CrMn₃Te₄ [C2/m, monoclinic]; DFT (LDA); total spin moment: 0.30 μB/formula unit
LuAgTe₂ [P3m1, trigonal]; DFT-r2SCAN; total magnetic moment: 0.00 μB/formula unit
Sr₂PBr [R3̄m, rhombohedral]; r²SCAN+rVV10; net magnetic moment: 0.00 μB/formula unit
In8SnO8 [Fm-3m]; DFT-r2SCAN; total magnetic moment: 0.00 μB/formula unit
ZrMnZnCu3 [R3m]; DFT-r2SCAN (remark: another spin order may be lower); net magnetic moment per formula unit: 3.86 μB
FeCoPt [P-6m2]; rev-vdW-DF2+SOC (remark: another spin order may be lower); total magnetic moment per formula unit: 4.80 μB
AgScTe₂ [P4̄2₁m, tetragonal]; r²SCAN+rVV10; net magnetic moment per formula unit: 0.00 μB
CrVTe₄ [P2/m, monoclinic]; vdW-DF-cx; net moment: 3.65 μB per formula unit